DFT (r2SCAN) gives BaCaPt2Zn2 (P-3m1) an electronic DOS at the Fermi energy of 0.35 per eV per atom.

r²SCAN+rVV10 gives In<sub>2</sub>Hf<sub>3</sub>Se<sub>6</sub> (#12) an electronic DOS at the Fermi energy of 0.35 per eV per atom.

DFT (r2SCAN) gives Y<sub>2</sub>TiInN (#123) an electronic DOS at the Fermi energy of 0.36 per eV per atom.

r²SCAN+rVV10 predicts that U<sub>3</sub>HfSb<sub>5</sub> (#193) has an electronic DOS at the Fermi energy of 0.59 per eV per atom.

DFT (r2SCAN) predicts that CaLa15Y4 (P4/mmm) has an electronic DOS at the Fermi energy of 0.72 per eV per atom.

DFT (r2SCAN) gives V<sub>6</sub>Mo<sub>5</sub>Ru (#71) an electronic DOS at the Fermi energy of 0.55 per eV per atom.

DFT (r2SCAN) predicts that PbCr<sub>5</sub>Se<sub>8</sub> (#12) has an electronic DOS at the Fermi energy of 0.19 per eV per atom.

DFT (r2SCAN) gives La3Ag2Ga (P-3m1) an electronic DOS at the Fermi energy of 0.88 per eV per atom.

DFT (r2SCAN) gives V<sub>5</sub>W<sub>2</sub>Mo<sub>5</sub> (#12) an electronic DOS at the Fermi energy of 0.59 per eV per atom.

DFT (r2SCAN) predicts that Hf<sub>6</sub>NiSn<sub>2</sub> (#189) has an electronic DOS at the Fermi energy of 0.63 per eV per atom.

DFT (r2SCAN) predicts that PrPdPb (#189) has an electronic DOS at the Fermi energy of 0.37 per eV per atom.

DFT (r2SCAN) gives Ti4Ta2Nb2Mo (P-1) an electronic DOS at the Fermi energy of 1.27 per eV per atom.

DFT (r2SCAN) gives NdRh3Si2 (#191) an electronic DOS at the Fermi energy of 0.24 per eV per atom.

r²SCAN+rVV10 predicts that InSnSb (#160) has an electronic DOS at the Fermi energy of 0.40 per eV per atom.

DFT (r2SCAN) predicts that Y<sub>6</sub>AuSe<sub>3</sub>S<sub>2</sub> (#12) has an electronic DOS at the Fermi energy of 0.35 per eV per atom.

DFT (r2SCAN) predicts that LaPtZn (#187) has an electronic DOS at the Fermi energy of 0.61 per eV per atom.

DFT (r2SCAN) gives SrAuZn<sub>2</sub>Sn (#107) an electronic DOS at the Fermi energy of 0.31 per eV per atom.

DFT (r2SCAN) gives Y<sub>3</sub>Pd<sub>7</sub>As<sub>4</sub> (#12) an electronic DOS at the Fermi energy of 0.52 per eV per atom.

DFT (r2SCAN) predicts that Ni<sub>2</sub>RuAl<sub>3</sub> (#123) has an electronic DOS at the Fermi energy of 0.32 per eV per atom.

DFT (r2SCAN) predicts that HfRhSn (#189) has an electronic DOS at the Fermi energy of 0.25 per eV per atom.

DFT (r2SCAN) gives La<sub>2</sub>Pd<sub>4</sub>ZnSi<sub>3</sub> (#115) an electronic DOS at the Fermi energy of 0.49 per eV per atom.

DFT (r2SCAN) predicts that CrRh<sub>3</sub>Ir<sub>2</sub> (#11) has an electronic DOS at the Fermi energy of 0.94 per eV per atom.

DFT (r2SCAN) gives Ba<sub>3</sub>Pt<sub>2</sub>Au<sub>3</sub> (#63) an electronic DOS at the Fermi energy of 0.23 per eV per atom.

DFT (r2SCAN) gives TiGe (#62) an electronic DOS at the Fermi energy of 0.22 per eV per atom.

DFT (r2SCAN) predicts that Mg<sub>2</sub>Ni<sub>3</sub>Ge (#166) has an electronic DOS at the Fermi energy of 0.38 per eV per atom.

DFT (r2SCAN) gives Ni<sub>5</sub>PtAl<sub>2</sub> (#55) an electronic DOS at the Fermi energy of 0.48 per eV per atom.

DFT (r2SCAN) gives YScAu<sub>4</sub> (#123) an electronic DOS at the Fermi energy of 0.35 per eV per atom.

DFT (r2SCAN) predicts that Ca<sub>3</sub>Pd<sub>3</sub>Cu<sub>2</sub> (#63) has an electronic DOS at the Fermi energy of 0.35 per eV per atom.

DFT (r2SCAN) predicts that VCoRu<sub>2</sub> (#123) has an electronic DOS at the Fermi energy of 0.92 per eV per atom.

DFT (r2SCAN) gives Ca<sub>2</sub>Cu<sub>7</sub>Al<sub>3</sub> (#10) an electronic DOS at the Fermi energy of 0.45 per eV per atom.

DFT (r2SCAN) gives Sc2CoRh5B2 (P4/mbm) an electronic DOS at the Fermi energy of 0.49 per eV per atom.

DFT (r2SCAN) gives Au<sub>4</sub>Sn<sub>5</sub>Bi (#71) an electronic DOS at the Fermi energy of 0.45 per eV per atom.